Simulation summary

crystal & symmetry & case & functional & remark & result \\
\hline
Nb-Ir compound NbIr2 & Cmcm & - & HISS & - & N(E) within ~0.2 eV of E_F 0.603 states/eV per atom \\
TiSnTaSe6 (titanium tin tantalum selenide) & P3m1 & -1% (10-10) biaxial strain & revTPSS & - & N(E) within ~0.2 eV of E_F 0.337 states/eV per atom \\
Cu2GeP2 & I-42d & lattice fixed to that of Cu2SiP2 & r²SCAN & - & N(E) within ~0.2 eV of E_F 0.036 states/eV per atom \\
niccolite (nickel arsenide) & - & - & PBEsol & - & N(E) within ~0.2 eV of E_F 0.566 states/eV per atom; average Fermi velocity 5.467 10⁵ m/s \\
Na-Cd-Pb compound Na2CdPb & Cmcm & - & PBEsol+D3 & - & N(E) within ~0.2 eV of E_F 0.302 states/eV per atom \\
TaW2S4Se2 & P3m1 & +1.5% (0001) biaxial strain & LDA & - & N(E) within ~0.2 eV of E_F 0.288 states/eV per atom \\
MgSc3Se (magnesium scandium selenide) & Cmmm & - & LAK & - & N(E) within ~0.2 eV of E_F 0.704 states/eV per atom \\
Ge5Si2C & P3m1 & -0.75% strain applied along the [11-20] axis & PBEsol & - & N(E) within ~0.2 eV of E_F 0.094 states/eV per atom; E_strain 0.449 meV/atom; uniaxial stress (tension positive) -0.984 GPa \\
Hf-Ti-Ru-Ni compound HfTiRuNi & P4mm & - & PBEsol+SOC & - & N(E) within ~0.2 eV of E_F 0.838 states/eV per atom \\
Ti-Mn-Fe compound TiMn2Fe5 & I4/mmm & +3% (001) biaxial strain & r²SCAN+rVV10 & doubtful & N(E) within ~0.2 eV of E_F 0.765 states/eV per atom; near-E_F spin polarization -47.36 %; max. atomic spin moment m_s 3.622 μ_B \\
Hf-Nb compound Hf2Nb5 & R-3m & - & PBEsol & - & N(E) within ~0.2 eV of E_F 1.528 states/eV per atom \\
Zr2S (zirconium sulfide) & P-3m1 & - & LDA & - & N(E) within ~0.2 eV of E_F 0.493 states/eV per atom; average Fermi velocity 3.282 10⁵ m/s \\